Computed values

Within LDA, Mn3Co2IrSi6 (C2/m) (remark: doubtful: it includes the strain energy of another functional's geometry) is found to have an alloy formation enthalpy from the P4/mmm parent compounds MnCoSi2 and MnIrSi2 of 12.61 meV per atom.

Within HSE12, CaZrCo2 (P4/mmm) is found to have a spin polarisation in the vicinity of the Fermi level of -2.27 % and a largest local spin magnetic moment μ_spin of 1.815 μB.

FeGa2F9 (P-3m1) was studied in r2SCAN+U and HSE06, where its high-frequency dielectric constant equals 2.12, its ionic dielectric constant ε_ion equals 4.41, its index of refraction (n) equals 1.46, its birefringence equals 0.002, its below-gap reflectance equals 0.035 and its electronic polarizability equals 10.7 Å³ per formula unit.

Within r²SCAN, YV6Ge6 (P6/mmm) is found to have a K0 of 156 GPa.

Within r2SCAN+rVV10, IrTe2Cl (R3m) is found to have an ab-plane hole mass of 1.6 mₑ and a hole effective mass along the c axis of 2.8 mₑ.

Sr2ZnRhO6 (P21/c) was studied in r²SCAN, where its Curie-Weiss temperature θCW equals -157 K.

Within r²SCAN, the (101) face of YPd2Ge2 (I4/mmm) (terminated by Y over Pd) is found to have a WF of 2.72 eV.

NiMnSe2 (P4/mmm) was studied in r2SCAN+rVV10, where its imaginary dielectric function ε2 (interband only) at 3 eV equals 7.4 and its imaginary dielectric function ε2 (interband only) at 5 eV equals 7.7.

Ni2PtAl (P4/mmm) was studied in r²SCAN, where its shortest Ni–Ni distance equals 2.57 Å and its NN Pt–Al separation equals 2.57 Å.

Within r²SCAN, PbLu2S4 (Pnma) is found to have a lead electric field gradient (Vzz) of -6.00 ×10²¹ V/m² and a Pb quadrupolar asymmetry parameter ηQ of 0.54.

Within HSE06+SOC, hole transport in monoclinic indium(II) selenide is found to have a thermopower at 300 K for a doping level of 1e+18 cm⁻³ of 435 μV K⁻¹, a thermopower at 300 K for a doping level of 1e+19 cm⁻³ of 243 μV K⁻¹, a thermopower at 300 K for a doping level of 1e+20 cm⁻³ of 91 μV K⁻¹ and a thermopower at 300 K for a doping level of 1e+21 cm⁻³ of 38 μV K⁻¹.

GaUF6 (Fm-3m) was studied in HSE06, where its largest absolute integrated magnetization in any U atomic sphere equals 0.87 μB.

Mo4Cu3Ni3 (P3m1) was studied in MACE-MPA-0 (machine-learned potential), where its enthalpy of formation equals 0.23 eV per atom.

Within r2SCAN+rVV10, C12H11CuIN3O (P-1) is found to have a NN C–H separation of 1.08 Å, a NN C–O separation of 1.22 Å, a NN C–N separation of 1.34 Å, a NN Cu–N separation of 2.03 Å and a NN Cu–I separation of 2.64 Å.

Within HSE06, Pt4PdZn5 (P4/mmm) (remark: doubtful: it includes the strain energy of another functional's geometry) is found to have an enthalpy of formation of -0.73 eV per atom.

Mn3Ta2O8 (I4_1/a) was studied in r2SCAN+U shifted to the HSE06 gap, where its direct absorption onset at α = 1 μm⁻¹ equals 3.88 eV, its computed excess of the optical onset over the energy gap equals 0.03 eV, its direct absorption onset at α = 10 μm⁻¹ equals 4.32 eV, its direct absorption coefficient at 589 nm equals 0.00 per μm and its theoretical maximum power conversion efficiency of a 0.5 μm thick solar cell from direct absorption equals 0.1 %.

Within r2SCAN+SOC, electron carriers in Ca6GeO8 (Fm-3m) is found to have a thermopower at 300 K for a doping level of 1e+18 cm⁻³ of -383 μV K⁻¹, a thermopower at 300 K for a doping level of 1e+19 cm⁻³ of -194 μV K⁻¹ and a thermopower at 300 K for a doping level of 1e+20 cm⁻³ of -59 μV K⁻¹.

Within r²SCAN, CaRhZnSi2 (I-4m2) is found to have a (ρλ)_max (worst transport axis) of 13.4 ×10⁻¹⁶ Ω m².

Within r²SCAN, YGa3 (R-3m) is found to have a CIELAB lightness L* of 86, an a* value of 0.00, a CIE 1976 b* coordinate of 2 and a chroma C* of 2.

One cadmium and one zinc atom with their lattice sites swapped in Cd2ZnSe2S (Cmc2_1) (charge: 0) was studied in r2SCAN+rVV10, where its E_f (close antisite pair) equals 0.17 eV.

Within HSE06, Zr5Ti7O24 (Pc) is found to have a computed minimum direct energy gap of 4.84 eV and a computed Eg (with SOC) of 4.84 eV.

famatinite (Cu3SbS4) was studied in r²SCAN, where its average net Bader charge per Cu atom equals 0.56 e, its average net Bader charge per Sb atom equals 1.43 e and its average net Bader charge per S atom equals -0.78 e.

Within r2SCAN with HSE06 band edges, a BePd/GaN(000-1) Schottky contact (remark: this method failed its lab check) is found to have an n-type Schottky barrier of 2.16 eV and a p-type Schottky barrier of 0.99 eV.

Within r²SCAN, Ba8Pd5Au (I-4) is found to have a mean atomic volume of 34.2 Å³ per atom.